When Al2NP (P-6m2) is calculated with r2SCAN+D3(BJ), the unit cell volume is 65.10 Å³ and the number of atoms in the cell is 4. We ran PET-OMat-S+D3(BJ) (machine-learned potential) on Ga4P3Bi (P-43m) and found that its cell volume is 182.6 Å³ and its number of formula units Z is 1. When lithium rhodium scandium oxide (Li2RhScO4) (P-3m1) is calculated with r²SCAN, the unit cell volume (Z = 1) is 98.03 Å³ and the volume per atom is 12.25 Å³. When CuMn6P7O24 (P2_1/m) is calculated with r2SCANh, the volume of the conventional unit cell (Z = 2) is 912.0 Å³. We ran r²SCAN on In4AlAsBi4 (R3m) and found that its conventional cell volume (hexagonal axes) is 1055 Å³, its number of formula units Z is 3 and its volume per atom is 35.17 Å³. We ran GGA-PBE on Al3BN4 (P-43m) and found that its volume of the unit cell (Z = 1) is 75.09 Å³. We ran GGA-PBEsol on lanthanum yttrium thallium telluride (LaYTl2Te4) (P2/m) and found that its unit cell volume is 275.9 Å³ and its number of formula units Z is 1. When CaMgSi (P4/nmm) is calculated with PET-OMAD-S (machine-learned potential), the unit cell volume (Z = 2) is 136.3 Å³.